At the rev-vdW-DF2 level, intermetallic Mg5Rh4Bi (space group P4/mmm) shows a DOS near EF (about ±0.4 eV) of 0.542 states/eV per atom.
According to r²SCAN+rVV10, intermetallic Cu2PtNiAl4 (space group P4/mmm) has a DOS near EF (about ±0.4 eV) of 0.225 states/eV per atom.
According to HISS, cesium nickel rhodium sulfide (Cs2NiRhS4) (space group P2/m) (SL with (m, n) = (1, 1)) has a DOS near EF (about ±0.4 eV) of 0.056 states/eV per atom, a spin polarization near the Fermi level of 92.59 % and a largest local spin magnetic moment μ_spin of 1.530 μ_B.
At the N12 level, Ta5Ga6 (space group Cmmm) shows a DOS near EF (about ±0.4 eV) of 0.457 states/eV per atom.
According to PBEsol+SOC, tungsten molybdenum tin selenide (WMo2SnSe8) (space group P3m1) has a DOS near EF (about ±0.4 eV) of 0.250 states/eV per atom.
At the DFT (LDA) level, strontium platinum antimonide (SrPt2Sb2) (space group P4/nmm) shows a DOS near EF (about ±0.4 eV) of 0.482 states/eV per atom.
At the DFT (r2SCAN) level, MoFe3B4 (space group Cm) shows a DOS near EF (about ±0.4 eV) of 0.467 states/eV per atom, a spin polarization near the Fermi level of -38.87 %, a largest local spin magnetic moment μ_spin of 2.504 μ_B and an E − E(Pm ordering) of 31.41 meV per atom.
According to hybrid DFT (HSE06), P substituting for As (site 2 of 2) in La6GeAs3S2 (space group P-1) (1 in 9) has a DOS near EF (about ±0.4 eV) of 0.205 states/eV per atom.
At the hybrid DFT (HSE06) level, Sc substituting for Al in Co2AlSi2 (space group P-3m1) (1 in 9) shows a DOS near EF (about ±0.4 eV) of 0.243 states/eV per atom.
At the DFT-PBEsol level, Al(Pb) (site 2 of 3) in lead tin mercury telluride (Pb3Sn2HgTe6) (space group Pm) (1 out of 6) shows a DOS near EF (about ±0.4 eV) of 0.268 states/eV per atom.
According to DFT-PBEsol, intermetallic ZrPt2In (space group P4/mmm) has a DOS near EF (about ±0.4 eV) of 0.699 states/eV per atom and an E − E(Fm-3m ordering) of 144.5 meV per atom.
At the DFT (LDA) level, intermetallic Ca2PtAu (space group Amm2) shows a DOS near EF (about ±0.4 eV) of 0.380 states/eV per atom.
According to DFT (r2SCAN), intermetallic FeCoNi3 (space group R3m) has a DOS near EF (about ±0.4 eV) of 0.901 states/eV per atom, a spin polarization near the Fermi level of -70.26 % and a largest local spin magnetic moment μ_spin of 2.797 μ_B.
According to HISS, B(i)^{×} in intermetallic La2Pd6Zn (space group P-3m1) (supercell of 27 atoms) has a DOS near EF (about ±0.4 eV) of 0.248 states/eV per atom.
At the DFT-PBEsol level, Hf(Nb)^{×} in intermetallic HfTaNb (space group P3m1) (supercell of 27 atoms) shows a DOS near EF (about ±0.4 eV) of 1.269 states/eV per atom.
At the DFT (r2SCAN) level, a free-standing 2D crystal of platinum niobium sulfide (PtNb2S6) shows a DOS near EF (about ±0.4 eV) of 0.132 states/eV per atom.
At the DFT-PBEsol level, Ti substituting for Sc in ScZrCoGe2 (space group C2/m) (16.7% Ti) shows a DOS near EF (about ±0.4 eV) of 0.628 states/eV per atom.
At the DFT-PBEsol level, v(C)^{×} in Sc8C3NS3 (space group R-3m) (supercell of 30 atoms) shows a DOS near EF (about ±0.4 eV) of 0.429 states/eV per atom.
According to SCAN+rVV10, Ti6VSb2 (space group P-62m) has a DOS near EF (about ±0.4 eV) of 0.953 states/eV per atom.
According to HISS, platinum selenide (PtSe2) (space group Pa-3) has a DOS near EF (about ±0.4 eV) of 0.430 states/eV per atom.
According to r²SCAN+SOC, intermetallic Hf5TiSn2 (space group I4/mmm) has a DOS near EF (about ±0.4 eV) of 1.005 states/eV per atom.
At the DFT-PBEsol level, W substituting for Zr in ScZr3O (space group R-3m) (1 in 21) shows a DOS near EF (about ±0.4 eV) of 0.977 states/eV per atom.
According to HSE12s, intermetallic MnRu2Ga (space group R-3m) (biaxially strained by -0.75% in the (10-10) plane) has a DOS near EF (about ±0.4 eV) of 0.489 states/eV per atom, a spin polarization near the Fermi level of -4.12 % and a largest local spin magnetic moment μ_spin of 4.052 μ_B.
At the SG4 level, strontium hafnium nitride (SrHf2N3) (space group C2/m) shows a DOS near EF (about ±0.4 eV) of 0.254 states/eV per atom.